GeSb2S4 (No. 119) / GGA-PBE / unit cell volume (14 atoms): 327.9 Å³
KPN2 (No. 122) / r²SCAN / unit cell volume: 197.9 Å³ / number of formula units Z: 4